RhRbTe2 in R-3m, #166, in the KRhTe2 lattice | HSE06 | calculated energy gap: 1.1 eV
Zn2K2RbCsO4 in Amm2, #38 | LDA | calculated energy gap: 1.8 eV